compound, symmetry, system, theory, result
Ti3Mo3Ge2Si, "P-62m, no. 189", -, r2SCAN, volume 15 Å³ per atom
Na2Mg2FeH8, "Pbam, no. 55", at 300 K, r2SCAN, frequency below which heat is carried in 100 nm grains (50%) 93 cm-1; frequency below which heat is carried in 100 nm grains (90%) 261 cm-1
BiPdSbO6, "P-31c, no. 163", -, r2SCAN, energy above hull 0.0 meV/atom; cohesive energy 4.05 eV/atom; density 7.46 g/cm³; formation energy with spin-orbit coupling -1.099 eV/atom
Sr4PdIn3, "Pmm2, no. 25", -, r2SCAN, absorption of a small sphere in water (400 to 700 nm) 32 μm²/μm³; absorption of a small sphere in water (700 to 1350 nm) 7.7 μm²/μm³
CaRhSiN, "P4/nmm, no. 129", -, r2SCAN, density of states within about 0.4 eV of the Fermi level 0.161 states/eV per atom
Sr2Ni2As2N, "C2/m, no. 12", -, PBEsol, elastic Debye temperature 304.4 K
Zr2Ti3Ni2, "C2/m, no. 12", -, r2SCAN, plasma frequency 2.33 eV; rms Fermi velocity 2.04 ×10⁵ m/s; resistivity times mean free path 20.0 ×10⁻¹⁶ Ω m²; lowest plasma frequency 2.06 eV; highest plasma frequency 2.55 eV; resistivity times mean free path along best axis 17.5 ×10⁻¹⁶ Ω m²
C2H6O6S2Zn, Cc, -, r2SCAN+rVV10, shear modulus 9.9 GPa; Young's modulus 25.2 GPa; Poisson ratio 0.27; density 2.47 g/cm³; hydrostatic bulk modulus 18.1 GPa; universal anisotropy index 0.90
Pa2H2Te3, "Immm, no. 71", -, r2SCAN, volume 23 Å³ per atom
Li2CeP2, P-3m1, "(0001) surface, ending in Li over P", r2SCAN, outer atoms move out from slab middle (Li) -0.11 Å
Tl2CuMnCl6, "I4/m, no. 87", -, r2SCAN+U, gap slope with pressure -186 meV/GPa; theoretical gap slope with log volume 5.45 eV; theoretical least direct gap slope with log volume 3.82 eV; log moment slope with log volume 0.23; hydrostatic bulk modulus 29.3 GPa
Hf2Co3, "Cmce, no. 64", -, r2SCAN, states at the Fermi level 0.74 per eV per atom
Ho3Cu4Si4, Immm, -, r2SCAN, colour CIELAB (L*) 74; colour CIELAB (a*) 3; colour CIELAB (b*) -1; colour CIELAB (C*) 3
ZnAl2SiN4, "I-4, no. 82", -, r2SCAN, density 4.10 g/cm³; cohesive energy 5.32 eV/atom
CeMn(AsO4)2, "I-4m2, no. 119", -, r2SCAN+U, "rms displacement at 298 K (O, c) 0.096 Å; rms displacement at 298 K (O, perpendicular to c) 0.112 Å"
Li2Si, "R-3m, no. 166", -, HSE06 + SOC, "undoped Seebeck coefficient (a, 300 K) -2 μV/K; undoped Seebeck coefficient (a, 600 K) -5 μV/K; undoped Seebeck coefficient (a, 900 K) -7 μV/K; undoped Seebeck coefficient (c, 300 K) -4 μV/K; undoped Seebeck coefficient (c, 600 K) -9 μV/K; undoped Seebeck coefficient (c, 900 K) -14 μV/K"